| Crystal | Symmetry | Case | Theory | Remark | Result | measured |
|---|---|---|---|---|---|---|
| tetragonal La₂RuIr₃Sb₄ | P4̄m2, #115 | - | r2SCAN | - | E above hull 23 meV per atom; atomization energy per atom 5.32 eV/atom; DOS at the Fermi level 0.54 per eV per atom; bare linear specific-heat coefficient γ_b 12.6 mJ/(mol K²); mass per unit volume 11 g/cm3; formation energy per atom including spin-orbit coupling -0.739 eV/atom | - |
| TiRhCoGa | I-4m2 | - | PBEsol+DMFT | - | Sommerfeld constant 15.920 mJ/(mol K²) | - |
| CoRuP2 | P21/m | +1% uniaxial strain along [010] | PBEsol+DMFT | - | Sommerfeld constant 2.732 mJ/(mol K²) | - |
| Y2ZrAs3 | I4/mmm | - | r2SCAN | - | lowest zone-center optical phonon frequency (negative if imaginary) 84.94 cm⁻¹; α_V/3 (300 K) 10.19 ×10⁻⁶ K⁻¹; Grüneisen parameter at 300 K 1.678; constant-pressure heat capacity (Cp) at 300 K 145.62 J/(mol K); entropy S at T = 298.15 K 207.78 J/(mol K) | - |
| non-crystalline 71.7TiO₂-21.4ZrO₂-7Ta₂O₅ (mol%) | - | - | r²SCAN+rVV10 | a learned potential made the glass | phonon entropy S_ph (T = 300 K) 2.12 k_B per atom; zero point energy E_ZP 73.6 meV per atom | - |
| olivine MgCoSiO₄ | - | - | r²SCAN+U | - | constant-volume heat capacity at 50 K 9.8 J/(mol K); constant-volume heat capacity at 100 K 39.9 J/(mol K); constant-volume heat capacity at 200 K 91.7 J/(mol K); constant-volume heat capacity at 298 K 121.1 J/(mol K); constant-volume heat capacity at 600 K 156.1 J/(mol K); constant-volume heat capacity at 1000 K 167.3 J/(mol K) | - |
| Ca2Ga3Al | Cm | - | r2SCAN | - | E above hull 17 meV per atom; atomization energy per atom 3.24 eV/atom; DOS at the Fermi level 0.26 per eV per atom; bare linear specific-heat coefficient γ_b 3.72 mJ/(mol K²); mass per unit volume 4.11 g/cm3 | - |
| tetragonal Ag₂AlBSe₄ | I4̄, #82 | - | PET-OMAD-S (machine-learned potential) | - | lowest zone-center optical phonon frequency (negative if imaginary) 23.41 cm⁻¹; α_V/3 (300 K) 10.32 ×10⁻⁶ K⁻¹; Grüneisen parameter at 300 K 1.222; constant-pressure heat capacity (Cp) at 300 K 181.04 J/(mol K); entropy S at T = 298.15 K 278.32 J/(mol K) | - |
| tetragonal Ba₂Pt₄ZnGe₃ | P4̄m2, #115 | - | r2SCAN | - | E above hull 66 meV per atom; atomization energy per atom 4.78 eV/atom; DOS at the Fermi level 0.56 per eV per atom; bare linear specific-heat coefficient γ_b 13.1 mJ/(mol K²); mass per unit volume 10.68 g/cm3; formation energy per atom including spin-orbit coupling -0.766 eV/atom | - |
| monoclinic Fe₃Sn₄ | C2/m, #12 | - | r2SCAN | - | E above hull 117 meV per atom; atomization energy per atom 3.75 eV/atom; DOS at the Fermi level 0.48 per eV per atom; bare linear specific-heat coefficient γ_b 7.98 mJ/(mol K²); mass per unit volume 8.00 g/cm3; formation energy per atom including spin-orbit coupling 0.118 eV/atom | - |
| tetragonal TaTiSi₂P₂ | P4mm, #99 | - | PBEsol+DMFT | - | Sommerfeld constant 3.642 mJ/(mol K²) | - |
| Y5Mg4Ru | P4/mmm | - | r2SCAN | - | E above hull 22 meV per atom; atomization energy per atom 3.54 eV/atom; DOS at the Fermi level 0.78 per eV per atom; bare linear specific-heat coefficient γ_b 18.4 mJ/(mol K²); mass per unit volume 4.12 g/cm3 | - |
| amorphous Si91B9 oxynitride with 71% N | - | - | r²SCAN+rVV10 | a learned potential made the glass | phonon entropy S_ph (T = 300 K) 1.25 k_B per atom; zero point energy E_ZP 112 meV per atom | - |
| triclinic AlPSe₃S | P1, #1 | - | r²SCAN+rVV10 | - | vibrational entropy S_vib at T = 50 K 25.8 J/(mol K); vibrational entropy S_vib at T = 100 K 67.8 J/(mol K); vibrational entropy S_vib at T = 200 K 135.6 J/(mol K); vibrational entropy S_vib at T = 298 K 185.4 J/(mol K); vibrational entropy S_vib at T = 600 K 282.6 J/(mol K); vibrational entropy S_vib at T = 1000 K 357.6 J/(mol K) | - |
| rhombohedral YSc₃Pd₈Sn₄ | R3̄m, #166 | - | r2SCAN | - | E above hull 6 meV per atom; atomization energy per atom 4.77 eV/atom; DOS at the Fermi level 0.42 per eV per atom; bare linear specific-heat coefficient γ_b 16.0 mJ/(mol K²); mass per unit volume 8.93 g/cm3; formation energy per atom including spin-orbit coupling -0.883 eV/atom | - |
| NiAu | P4/nmm | at 2 GPa | PBEsol+DMFT | - | Sommerfeld constant 18.534 mJ/(mol K²) | - |
| rhombohedral Sc₂YAlO₆ | R3̄, #148 | - | PET-OMAD-S (machine-learned potential) | - | lowest zone-center optical phonon frequency (negative if imaginary) 144.1 cm⁻¹; α_V/3 (300 K) 5.408 ×10⁻⁶ K⁻¹; Grüneisen parameter at 300 K 0.884; constant-pressure heat capacity (Cp) at 300 K 190.5 J/(mol K); entropy S at T = 298.15 K 164.0 J/(mol K) | - |
| LaNiAuSn2 | P4/nmm | - | r2SCAN | - | E above hull 0.0 meV per atom; atomization energy per atom 4.38 eV/atom; DOS at the Fermi level 0.38 per eV per atom; bare linear specific-heat coefficient γ_b 4.50 mJ/(mol K²); mass per unit volume 9.55 g/cm3; formation energy per atom including spin-orbit coupling -0.675 eV/atom | - |
| hexagonal Cs₃AuPo | P6₃/m, #176 | - | r²SCAN+rVV10 | - | E above hull 24 meV per atom; atomization energy per atom 2.50 eV/atom; DOS at the Fermi level 0.21 per eV per atom; bare linear specific-heat coefficient γ_b 2.45 mJ/(mol K²); mass per unit volume 5.60 g/cm3; formation energy per atom including spin-orbit coupling -0.743 eV/atom | - |
| rhombohedral PbMnIn₄S₈ | R3m, #160 | - | r2SCAN | - | E above hull 85 meV per atom; atomization energy per atom 3.54 eV/atom; DOS at the Fermi level 0.11 per eV per atom; bare linear specific-heat coefficient γ_b 3.5 mJ/(mol K²); mass per unit volume 4.84 g/cm3; formation energy per atom including spin-orbit coupling -0.718 eV/atom | - |
| rhombohedral CrTi₃S₆ | R3̄, #148 | - | r2SCAN | - | E above hull 2 meV per atom; atomization energy per atom 5.02 eV/atom; DOS at the Fermi level 0.42 per eV per atom; bare linear specific-heat coefficient γ_b 10.0 mJ/(mol K²); mass per unit volume 3.64 g/cm3 | Cr0.3333TiS2 (alloy): Sommerfeld coefficient 70 mJ/(mol K²) |
| monoclinic Cu₂P₃O₉ | C2/m, #12 | - | r²SCAN+U | - | E above hull 64 meV per atom; DOS at the Fermi level 0.29 per eV per atom; bare linear specific-heat coefficient γ_b 9.5 mJ/(mol K²); mass per unit volume 3.57 g/cm3 | - |
| tetragonal Hf₃Cu₄ | I4/mmm, #139 | - | r2SCAN | - | E above hull 38 meV per atom; atomization energy per atom 5.10 eV/atom; DOS at the Fermi level 0.37 per eV per atom; bare linear specific-heat coefficient γ_b 6.16 mJ/(mol K²); mass per unit volume 11.77 g/cm3; formation energy per atom including spin-orbit coupling -0.152 eV/atom | - |
| tetragonal Ta₃Mo₂Fe | P4/mmm, #123 | - | r2SCAN | - | E above hull 34 meV per atom; atomization energy per atom 6.76 eV/atom; DOS at the Fermi level 0.56 per eV per atom; bare linear specific-heat coefficient γ_b 7.98 mJ/(mol K²); mass per unit volume 13.71 g/cm3; formation energy per atom including spin-orbit coupling -0.138 eV/atom | - |